Ca₅Au₂Sb₅ (space group C2/m, no. 12) by r²SCAN+rVV10 => average Bader volume of Ca 15.0 Å3, average Bader volume of Au 28.3 Å3, average Bader volume of Sb 39.5 Å3
Ni₂MnF₆ (space group P3̄1m, no. 162) by r²SCAN+U => average Bader volume of Ni 8.7 Å3, average Bader volume of Mn 10.1 Å3, average Bader volume of F 12.9 Å3
LaPt₄Zn (space group Cmmm, no. 65) by r2SCAN meta-GGA => average Bader volume of La 20.0 Å3, average Bader volume of Pt 19.5 Å3, average Bader volume of Zn 11.6 Å3
Am₄Pd₃Cu (space group Pmm2, no. 25) by r2SCAN meta-GGA => average Bader volume of Am 24.1 Å3, average Bader volume of Pd 24.4 Å3, average Bader volume of Cu 20.4 Å3
LaNiIrGa₂ (space group I4̄m2, no. 119) by r2SCAN meta-GGA => average Bader volume of La 21.4 Å3, average Bader volume of Ni 14.8 Å3, average Bader volume of Ir 22.9 Å3, average Bader volume of Ga 16.0 Å3
C₁₁H₁₂ClNO₄S (space group P1̄, no. 2) by r²SCAN+rVV10 => average Bader volume of C 9.4 Å3, average Bader volume of H 6.0 Å3, average Bader volume of O 16.1 Å3, average Bader volume of N 11.3 Å3, average Bader volume of S 5.9 Å3, average Bader volume of Cl 28.8 Å3
Sr₅BiNi₂O₁₀ (space group I4/mmm, no. 139) by r²SCAN+U => average Bader volume of Sr 15.8 Å3, average Bader volume of Bi 20.5 Å3, average Bader volume of Ni 7.2 Å3, average Bader volume of O 13.5 Å3
EuTl₃ (space group Pm3̄m, no. 221) by r2SCAN meta-GGA => average Bader volume of Eu 21.6 Å3, average Bader volume of Tl 30.9 Å3
Sr₆Al₇O₁₆ (space group I4̄3d, no. 220) by r2SCAN meta-GGA => average Bader volume of Sr 20.7 Å3, average Bader volume of Al 3.6 Å3, average Bader volume of O 20.1 Å3
TlBS₂ (space group R3̄m, no. 166) by r2SCAN meta-GGA => average Bader volume of Tl 30.9 Å3, average Bader volume of B 3.7 Å3, average Bader volume of S 25.4 Å3
La₄AsPSe₂ (space group P2/m, no. 10) by r²SCAN+rVV10 => average Bader volume of La 23.0 Å3, average Bader volume of As 34.2 Å3, average Bader volume of P 32.6 Å3, average Bader volume of Se 33.8 Å3
SrZrO₃ (space group Imma, no. 74) by r2SCAN meta-GGA => average Bader volume of Sr 16.6 Å3, average Bader volume of Zr 9.9 Å3, average Bader volume of O 14.4 Å3